Calculations on a F substitutional on Te (F(Te)) in AgCuZnSnTe4 [#82] with r2SCAN+rVV10 with HSE06 band edges (remark: further charges may be stable) yield an E(+/-) - E_VBM of 0.14 eV and an E_CBM - E(+/-) of 0.30 eV.
Calculations on a S substitutional on P next to a P vacancy (S(P)–V(P)) in cubic gallium phosphide with HSE06 (remark: S_P–v_P(-1) can rearrange into a lower defect; the host may rearrange around S_P–v_P(-1); S_P–v_P(-2) can rearrange into a lower defect; S_P–v_P can rearrange into a lower defect) yield an E(-/2-) - E_VBM of 2.09 eV and an E_CBM - E(-/2-) of 0.15 eV.